Within r2SCAN + spin-orbit coupling, holes in orthorhombic Cs2SnAs2 (Ibam, no. 72) (remark: The undoped crystal's own electrons and holes change the coefficient by 10 μV/K or more up to 10¹⁸ per cm³ at 900 K, and the second set's often at heavier doping and lower temperature too. Those values hang on the gap, and on giving electrons and holes the same relaxation time. r2SCAN usually makes a gap too narrow. HSE06 gives these bands a gap of 1.68 eV) is found to have a Seebeck coefficient (1e+18 cm⁻³ doping, 600 K) of 610 μV K⁻¹, a Seebeck coefficient (1e+19 cm⁻³ doping, 600 K) of 413 μV K⁻¹, a Seebeck coefficient (1e+20 cm⁻³ doping, 600 K) of 226 μV K⁻¹ and a Seebeck coefficient (1e+21 cm⁻³ doping, 600 K) of 93 μV K⁻¹.

amorphous C86H14 (at.%, ρ = 2.292 g/cm³) was studied in r2SCAN+rVV10 (remark: a learned potential made the glass), where its minimum thermal conductivity at room temperature (Cahill-Pohl model) equals 1.9 W m⁻¹ K⁻¹, its Cahill minimum lattice thermal conductivity κ_min at high temperature equals 3.7 W m⁻¹ K⁻¹, its longitudinal speed of sound equals 12.0 km/s and its transverse sound velocity v_t equals 6.84 km/s.

Within r2SCAN with HSE06 band edges, hydrogen at an interstitial site (H_i) in wurtzite beryllium selenide (P63mc, no. 186) (in the growth that favours it most) is found to have a formation energy with the Fermi level at midgap of 2.12 eV.

triclinic CuTiPS5 (P-1, no. 2) was studied in HSE, where its calculated electronic band gap equals 1.40 eV.

a tetragonal TmPd2Si2(101) slab (I4/mmm, no. 139) (outermost layer half a plane of Tm, subsurface Pd) was studied in r²SCAN, where its work function φ equals 3.61 eV.

Within r²SCAN, a HfNi2Ga/CdZnTe2 (110) Schottky junction is found to have a γ_int of 0.57 J m-2.

orthorhombic KCu2VSe4 (Ama2, no. 40) was studied in r²SCAN, where its bandgap pressure coefficient α_P equals -20.6 meV/GPa, its calculated change in band gap per unit volumetric strain equals 0.47 eV, its calculated a_V (lowest direct gap) equals 0.30 eV and its B equals 22.9 GPa.

Within r²SCAN, monoclinic sodium orthoniobate (Na3NbO4) (P2/c, no. 13) is found to have an effective mass of holes at 8° to the ab-plane normal of 2.6 m_e and a hole effective mass at 8 degrees from the crystallographic a direction of 3.9 m_e.

tetragonal MgPd2Ag (P4/mmm, no. 123) was studied in r²SCAN, where its shortest Mg–Pd distance equals 2.77 Å and its shortest Pd–Ag distance equals 2.77 Å.

Within Boltzmann equation in r2SCAN, Sr6YSc(BO3)6 (R-3) is found to have a relative coherence contribution to the lattice thermal conductivity at room temperature (BTE, r2SCAN) of 26.19 %, a max/min LTC anisotropy at room temperature (DFT-r2SCAN + BTE) of 1.19, a minimum over directions of the lattice thermal conductivity κ_l at room temperature from r2SCAN Boltzmann transport of 1.54 W m⁻¹ K⁻¹, a mean relative phonon linewidth at room temperature (BTE, r2SCAN) of 3.17 % and a κ_l,avg at room temperature (r²SCAN) of 1.64 W m⁻¹ K⁻¹.

Within r2SCAN+rVV10, monoclinic Ag2ZrTe3 (C2/m, no. 12) is found to have an average volume per atom of 27.9 Å³/atom.

tetragonal BST50 (BaSrTi2O6) (I4mm, no. 107) was studied in r²SCAN, where its Frohlich parameter (hole) equals 3.2 and its Frohlich parameter (electron) equals 2.3.

Within r2SCAN+U shifted to the HSE06 gap, RbLuNiO3 (Cmcm) is found to have a direct absorption edge (α = 1 μm⁻¹) of 3.55 eV, a calculated absorption onset relative to the band gap of 0.09 eV, a direct absorption edge (α = 10 μm⁻¹) of 5.02 eV, an α at 589 nm (direct transitions only) of 0.00 per μm and an ideal solar conversion efficiency of a 0.5 micron thick PV cell without phonon-assisted absorption of 1.0 %.

Within r2SCAN+rVV10, monoclinic YAuS2 (C2/c, no. 15) is found to have a formation energy of -1.47 eV/atom.

tetragonal Ta2FeSi2 (P4/mbm, no. 127) (at 8 GPa) was studied in PET-OMat-S (machine-learned potential), where its average volume per atom equals 13.8 Å³/atom.

The (10-1) face of monoclinic lead metatantalate (PbTa2O6) (Pm, no. 6) was studied in r²SCAN, where its surface energy per unit area equals 0.86 J m-2.

monoclinic Y6Pd2N (P21/c, no. 14) was studied in r²SCAN, where its saturation magnetic polarisation J_s equals 0.043 T and its spin polarization at the Fermi level equals -5 %.

Within HSE, tetragonal LiTcO2F4 (P-421m, no. 113) is found to have a calculated electronic band gap of a single layer of 4.22 eV.

Within r²SCAN, Ca2Zn3Ga4Al (P-4m2) is found to have a maximum ρλ over the transport axes of 31.9 ×10⁻¹⁶ Ω m².

As4Se2S3 (C2/c) (-2.4% uniaxial strain along [100]) was studied in r2SCAN+rVV10, where its effective mass of electrons equals 0.54 m_e.

Within HSE, rhombohedral scandium carbodiimide (Sc2(CN2)3) (R-3c, no. 167) is found to have a calculated lowest direct bandgap of 4.71 eV.

rhombohedral Sc4PdCu2Al (R-3m, no. 166) was studied in r²SCAN, where its imaginary part of the interband dielectric function at 3 eV equals 9.0 and its imaginary part of the interband dielectric function at 5 eV equals 10.

Within GGA-PBEsol, Hf2MnAu9 (P4/mmm) (on the lattice of Nb2MnAu9) (remark: doubtful) is found to have a total magnetic moment per atom of 0.39 μB/atom.

Within r2SCAN+rVV10, trigonal BaYb2I6 (P-31m, no. 162) is found to have an electric field gradient (EFG) V_zz at barium nuclei of 0.25 ×10²¹ V/m², a barium electric field gradient (EFG) asymmetry parameter of 0.00, a Ba quadrupolar coupling constant C_Q (absolute value) of 1.44 MHz, a highest Ba NQR frequency of 0.718 MHz, an electric field gradient (EFG) V_zz at ytterbium nuclei of -0.67 ×10²¹ V/m² and an ytterbium electric field gradient (EFG) asymmetry parameter of 0.00.

an orthorhombic TiCoAl4(010) slab (Amm2, no. 38) (7.8 Å film) was studied in MACE-MPA-0 (machine-learned potential), where its surface energy per unit area equals 1.48 J m-2.

Tin at the lithium position (Sn_Li) in ilmenite lithium niobate (1 in 8) was studied in PBEsol+DMFT, where its largest local d moment surviving at long times in the paramagnet equals 0.659 μ_B and its max. instantaneous d moment equals 1.470 μ_B.

Within r²SCAN, BiTiS2 (R-3m) is found to have a ⟨q_Bader⟩(Bi) of 0.42 e, a ⟨q_Bader⟩(Ti) of 1.76 e and a ⟨q_Bader⟩(S) of -1.09 e.

orthorhombic PbMnO(BO3) (Pnma, no. 62) was studied in r2SCAN + spin-orbit coupling, where its spin-only magnetisation equals 0.53 T.

Within GGA-PBEsol, an orthorhombic KCaAg8Au2(001) slab (Pmmm, no. 47) is found to have a surface energy per unit area of 0.68 J m-2.

Within r²SCAN, tetragonal KAg2SbS4 (I-42m, no. 121) is found to have a r2SCAN high-frequency relative permittivity of 5.89.

Within OFR2, monoclinic Tl5Br4I (C2/m, no. 12) (remark: doubtful) is found to have an effective mass of electrons of 0.33 m_e.

rhombohedral Pu2TeCl2 (R-3m, no. 166) was studied in HSE, where its calculated lowest direct bandgap equals 0.71 eV.